{"compound": "PtNiSi", "space_group": "P4/nmm", "method": "PBEsol+DMFT", "electronic heat capacity coefficient γ [mJ/(mol K²)]": 0.780}
{"compound": "Mg2ZrIr2", "space_group": "Cmmm", "method": "r2SCAN meta-GGA", "energy above hull [meV/atom]": 103, "cohesive energy [eV/atom]": 5.25, "states at Fermi level [per eV per atom]": 0.30, "unenhanced Sommerfeld coefficient [mJ/(mol K²)]": 3.60, "density [g/cm³]": 9.35, "formation energy with spin-orbit coupling [eV/atom]": -0.562}
{"compound": "cubic titanium disulphide (TiS2)", "space_group": "Fd-3m", "method": "DFT (PBEsol)", "lowest optical phonon at the zone centre (negative if imaginary) [cm⁻¹]": 77.54, "mean linear thermal expansion coefficient at 300 K [10⁻⁶/K]": 14.91, "mean Grüneisen parameter at 300 K": 1.213, "heat capacity at constant pressure at 300 K [J/(mol K)]": 67.74, "entropy at 298.15 K [J/(mol K)]": 76.83, "experiment": "TiS2 (A (low-temperature solid), P-3m1): heat capacity 67.91 J/(mol K) (298 K); TiS2 (C6 (CdI2 type), P-3m1): linear thermal expansion coefficient 9.6 10⁻⁶/K (along a, 298 K, near-stoichiometric, slightly Ti-rich); TiS2 (P-3m1): standard entropy 78.4 J/(mol K) (298.15 K)"}
{"compound": "La3Pd4Zn4", "space_group": "Immm", "method": "r2SCAN meta-GGA", "vibrational entropy (50 K) [J/(mol K)]": 81, "vibrational entropy (100 K) [J/(mol K)]": 208, "vibrational entropy (200 K) [J/(mol K)]": 377, "vibrational entropy (298 K) [J/(mol K)]": 482, "vibrational entropy (600 K) [J/(mol K)]": 671, "vibrational entropy (1000 K) [J/(mol K)]": 811}